Calculated properties

r2SCAN+rVV10 gives trigonal Ge₁₁MoTe₈Se₄ (space group No. 156) a formation energy of -0.03 eV per atom.
PET-OMat-S (machine-learned potential) gives monoclinic Cu₂TeSe₃ (space group No. 9) a formation energy of -0.06 eV per atom.
DFT (PBEsol) predicts that Pt2Cu2Al (space group R-3m) has a formation energy of -0.13 eV per atom.
DFT (r2SCAN) gives CeAg2Ge2 (space group I4/mmm) a formation energy of -0.45 eV per atom.
r2SCAN+rVV10 predicts that VCl3·6H2O (space group P21/c) has a formation energy of -1.23 eV per atom.
DFT (r2SCAN) gives orthorhombic YNi₄Si (space group No. 65) a formation energy of -0.59 eV per atom.
DFT (PBEsol) predicts that Y2ZnAl (space group P4/mmm) has a formation energy of -0.41 eV per atom.
DFT-LDA gives LaScH2ClI3 (space group P3m1) (remark: doubtful: it includes the strain energy of another functional's geometry) a formation energy of -1.54 eV per atom.